Computed values

Q: What does MACE-MPA-0 (machine-learned potential) give for Co3 Cr1 in Pmmn, orthorhombic?
A: The cell volume (8 atoms) is 85.25 Å³.

Q: What does r2SCAN meta-GGA give for CsCu(SO4)2 in C2/m?
A: The cell volume is 355.2 Å³, the number of formula units Z is 2 and the volume per atom is 14.80 Å³.

Q: What does DFT-LDA give for Hf1 Se2 Te2 Zr1 in Pm, monoclinic?
A: The cell volume is 152.5 Å³ and the number of atoms in the cell is 6.

Q: What does DFT (PBEsol) give for Rb2AgInBr6 in Fm-3m?
A: The cell volume (40 atoms) is 1280 Å³.